r²SCAN+rVV10 predicts that the (100) surface of BaSb2 [P21/m] (ending in Ba over Sb) has a γ_surf of 0.6 J/m2. r²SCAN+rVV10 gives the (1-30) RbKPbSnBr2Cl4 surface [P-1, no. 2] a γ_surf of 0.3 J/m2. r2SCAN gives the (010) face of palladium boride Pd2B [Pnnm, no. 58] (top layer Pd, then B) a γ_surf of 1.7 J/m2. BEEF-vdW predicts that the (010) surface of Ba2Au2Sn [Immm] (12.8 Å film) (remark: doubtful: it includes the strain energy of another functional's geometry) has a γ_surf of 0.4 J/m2. r2SCAN predicts that the (111) Heusler Fe2VSn surface (top layer half a layer of Sn, then Fe) has a γ_surf of 1.9 J/m2. r²SCAN+rVV10 gives the (0001) surface of Zr5Bi3 [P63/mcm] a γ_surf of 1.2 J/m2. r2SCAN gives the (100) face of lead aluminum tantalum oxide Pb2AlTaO6 [Fm-3m, no. 225] a γ_surf of 0.9 J/m2. r2SCAN gives the (131) face of sodium lithium rhodium oxide NaLi3Rh2O6 [C2/m, no. 12] a γ_surf of 1.0 J/m2.